Calculated properties

According to Boltzmann equation in r²SCAN+rVV10, CaCo₂GeO₆ (R3̄) (temperature: 300) has an average lattice thermal conductivity at room temperature (r2SCAN+rVV10) of 25.4 W m-1 K-1, a lattice thermal conductivity along the least conductive direction at room temperature (BTE, r2SCAN) of 8.16 W m-1 K-1, a κL anisotropy (max/min) at room temperature from the r²SCAN phonon BTE of 4.17, a r2SCAN BTE mode-averaged phonon linewidth normalized by frequency at room temperature of 0.60 % and a relative coherence contribution to the lattice thermal conductivity at room temperature (BTE, r2SCAN) of 0.85 %.